## UTiNb2O10 (Fddd)
DFT (r2SCAN) results
net moment per formula unit: 0.00 μB

## NiAl3Ge3 (Cmcm, orthorhombic)
DFT (r2SCAN) results
net magnetic moment: 0.00 μB/formula unit

## TlNbOBr4 (P4, tetragonal)
r²SCAN+rVV10 results
magnetic moment: 0.00 μB/formula unit

## HfZr2O6 (Pnnm, orthorhombic)
DFT (r2SCAN) results
net magnetic moment: 0.00 μB per formula unit

## Tb2NH3 (Pn-3m)
DFT-PBE results
remark: 4f moments left out
net moment per formula unit: 0.00 μB

## SnI2 (I41/amd, tetragonal)
r²SCAN+rVV10 results
total magnetic moment per formula unit: 0.00 μB

## Cs2NaLaAs2 (P42/nmc, tetragonal)
DFT (r2SCAN) results
total magnetic moment per formula unit: 0.00 μ_B

## ReCo2 (Fd-3m, cubic)
DFT (r2SCAN) results
total magnetic moment: 3.83 μB/formula unit

## CuSc3Zr4N8 (R-3m, rhombohedral)
DFT (r2SCAN) results
total magnetic moment per formula unit: 0.00 μ_B

## VSO5 (Pnma, orthorhombic)
DFT-PBE results
remark: other calculations of this phase find no net moment
M_tot: 1.00 μB per formula unit

## ScCrF5 (C2/c, monoclinic)
r²SCAN+U results
total magnetic moment per formula unit: 0.00 μB

## PbV2O6 (Pbcn, orthorhombic)
DFT (r2SCAN) results
magnetic moment: 0.00 μB/formula unit